{"formula": "Zr6Ru5Pd", "sg": "Immm", "xc": "r2SCAN meta-GGA", "V_zz(Pd) [×10²¹ V/m²]": 1.42, "asymmetry parameter of the electric field gradient at Pd": 0.41, "absolute value of the nuclear quadrupole coupling constant of palladium [MHz]": 22.7, "highest Pd NQR frequency [MHz]": 6.61}
{"formula": "MgLaCu2Ga2", "sg": "#164", "case": "(10-10) face, 11.0 Å thick film", "xc": "DFT (PBEsol)", "calculated E_gap [eV]": 0.00}